DFT results

Cr₂FeIr₆ (space group Fmmm, no. 69); r²SCAN; chromium electric field gradient (V_zz) -2.01 ×10²¹ V/m²; Cr quadrupolar asymmetry parameter η_Q 0.02; Cr quadrupolar coupling constant C_Q (absolute value) 7.29 MHz; position of the highest-frequency peak in the chromium NQR spectrum 3.65 MHz; iron electric field gradient (V_zz) -1.60 ×10²¹ V/m²
La₂Mg₄CoPd (space group Amm2, no. 38); r²SCAN; cobalt electric field gradient (V_zz) -4.49 ×10²¹ V/m²; Co quadrupolar asymmetry parameter η_Q 0.40; Co quadrupolar coupling constant C_Q (absolute value) 45.6 MHz; position of the highest-frequency peak in the cobalt NQR spectrum 9.62 MHz; palladium electric field gradient (V_zz) 13.1 ×10²¹ V/m²; Pd quadrupolar asymmetry parameter η_Q 0.51